compound  space group  functional  result
Pr2TeSe2  I-42d  r2SCAN+rVV10  cell volume 2312 Å³; number of atoms in the cell 80; volume per atom 28.90 Å³
KPd2P2  I4/mmm  rVV10  cell volume 215.0 Å³; number of formula units Z 2
Ag3P11  Cm  HSEsol  cell volume 558.0 Å³; number of atoms in the cell 28
CoIn3  P63/mmc  r²SCAN  cell volume 188.8 Å³; number of formula units Z 2
Fr4Na3LiTe4  I-42m  PBEsol  cell volume 932.2 Å³; number of atoms in the cell 24
BaZn5  P6/mmm  r²SCAN  cell volume 124.8 Å³; number of atoms in the cell 6; volume per atom 20.80 Å³
CoSb6S2  P-62m  PET-OMat-S (machine-learned potential)  cell volume 214.9 Å³; number of atoms in the cell 9
RhPtPd2Ga2  Pmc21  PBEsol  cell volume 170.5 Å³; number of formula units Z 2
Ga3AlP4  I-42m  LDA  cell volume 321.3 Å³; number of formula units Z 2
CuScS2  P3m1  r²SCAN  cell volume 72.44 Å³; number of atoms in the cell 4
pyrochlore Bi2Sn2O7  Fd-3m  PBE  cell volume 1242 Å³; number of formula units Z 8; volume per atom 14.12 Å³
Pt2Si3Ge  Pm  r²SCAN  cell volume 98.38 Å³; number of atoms in the cell 6
Ca2Tl  P63/mmc  r²SCAN  cell volume (Z = 2) 188.9 Å³
Ti3RuZnCd  I4/mmm  MACE-MPA-0 (machine-learned potential)  cell volume (Z = 4) 392.1 Å³
SrPdIn  P-6m2  r2SCAN+SOC  cell volume (Z = 1) 82.25 Å³; volume per atom 27.42 Å³
Mn4BAs2  I4/mcm  r²SCAN  cell volume 376.3 Å³; number of atoms in the cell 28
Ac2PI  R-3m  r²SCAN  cell volume (hexagonal axes) 420.1 Å³; number of formula units Z 3; volume per atom 35.01 Å³
YPb2TaO6  Amm2  PBE  cell volume 324.0 Å³; number of atoms in the cell 20
BaZrBi2  R-3m  r2SCAN+rVV10  cell volume (hexagonal axes, Z = 3) 407.4 Å³
Cu2SiF6  Pa-3  r2SCAN+U  cell volume 475.6 Å³; number of formula units Z 4; volume per atom 13.21 Å³
Rb2MgS2  Ibam  HSEsol  cell volume (Z = 4) 586.6 Å³; volume per atom 29.33 Å³
Cu4Si4As4SeS3  Cm  HSE06  cell volume 630.4 Å³; number of formula units Z 2; volume per atom 19.70 Å³
LiRaSF  Cmcm  r²SCAN  cell volume (16 atoms) 331.7 Å³
YHSe  P-62m  PBE  cell volume 160.7 Å³; number of atoms in the cell 9